According to r2SCAN, Sr₂CuRuO₆ (Cm) (remark: the magnetic order is undecided) has a magnetization M of 0.00 μB/atom.